Task: estimate the HSE06 result for cubic sodium tantalate in Pm-3m, cubic.
Answer: Hill-averaged Poisson ratio 0.261, polycrystalline P-wave velocity 7.508 km s⁻¹, speed of sound (shear waves, polycrystal) 4.272 km s⁻¹ and Debye temperature from elastic constants 613.4 K

Task: estimate the PBEsol result for Hf4Ta4MnRu7 in P-43m, cubic.
Answer: Hill-averaged Poisson ratio 0.346, polycrystalline P-wave velocity 4.922 km s⁻¹, speed of sound (shear waves, polycrystal) 2.391 km s⁻¹ and Debye temperature from elastic constants 319.0 K